{"formula": "Co₈Y₃CaP₈", "sg": "P4/mmm", "xc": "r2SCAN meta-GGA", "magnetic moment per formula unit [μB]": 0.00}
{"formula": "Fe2Mo3O12", "sg": "Pbcn", "xc": "r2SCAN+U", "magnetic moment per formula unit [μB]": 0.00}
{"formula": "Ru₅CrTa₆", "sg": "Cmmm", "xc": "r2SCAN meta-GGA", "magnetic moment per formula unit [μB]": 1.00}
{"formula": "WSi12As6", "sg": "P-1", "xc": "r2SCAN meta-GGA", "magnetic moment per formula unit [μB]": 0.00}
{"formula": "CuNaO₂", "sg": "Pnma", "xc": "r2SCAN meta-GGA", "magnetic moment per formula unit [μB]": 0.00}
{"formula": "Ni₃CoSr₄B₄N₄", "sg": "P4̄2m", "xc": "r2SCAN meta-GGA", "magnetic moment per formula unit [μB]": 0.00}
{"formula": "Ni₂ScTb₂", "sg": "R3̄", "xc": "r2SCAN meta-GGA", "remark": "4f moments left out", "magnetic moment per formula unit [μB]": 0.00}
{"formula": "spinel Ga₂CdO₄", "sg": "Fd3̄m", "xc": "r2SCAN+rVV10", "magnetic moment per formula unit [μB]": 0.00}
{"formula": "NbV2MoSe6", "sg": "R3", "xc": "PW91", "remark": "doubtful; another spin order may be lower", "magnetic moment per formula unit [μB]": 1.93}
{"formula": "SnCd₃₀Se₂₁S₁₁", "sg": "Cm", "xc": "r2SCAN+rVV10", "magnetic moment per formula unit [μB]": 0.00}
{"formula": "hexagonal Mn₃Ge", "xc": "r2SCAN+rVV10", "magnetic moment per formula unit [μB]": 10.39}
{"formula": "Mg₃Sc", "sg": "Pm3̄m", "xc": "r2SCAN meta-GGA", "magnetic moment per formula unit [μB]": 0.00}